Calculated properties

Calculations on AgIn3Bi2 (Cmcm) with r2SCAN+rVV10 yield an imaginary dielectric function ε_2 (interband only) at 3 eV of 13 and an imaginary dielectric function ε_2 (interband only) at 5 eV of 2.5.